Calculated properties

According to Quantum ESPRESSO (PBE), a 3C-AlN voltage-blocking layer 20 µm thick with a dopant concentration of 2·10¹⁵ cm⁻³ has a V_BR of 4420 V, a log10 tunneling leakage at breakdown of -16.2 A/cm², an electron drift velocity under breakdown conditions of 1.18 10⁷ cm/s and an impact ionisation threshold for holes of 3.92 eV.
According to VASP (PBE), 0.95 µm of GaAs, doped to 1e15 cm⁻³ has a V_BR of 23.0 V, a log10 tunneling leakage at breakdown of 2.79 A/cm², an electron drift velocity under breakdown conditions of 0.551 10⁷ cm/s and a field for a hole ionization rate of 10⁴ cm⁻¹ of 0.215 MV/cm.
At the VASP (mBJ) level, 0.92-micron-thick Ga4As3P with 1E15/cm³ doping shows a V_BR of 37.8 V, an electron drift velocity under breakdown conditions of 0.535 10⁷ cm/s and a field for a hole ionization rate of 10⁴ cm⁻¹ of 0.407 MV/cm.
According to Quantum ESPRESSO (PBE), a cubic (3C) Al2GaInN4 film 10 microns thick with a dopant density of 1 x 10^16 cm^-3 has a V_BR of 1190 V, a log10 tunneling leakage at breakdown of -0.421 A/cm² and an impact ionisation threshold for holes of 2.64 eV.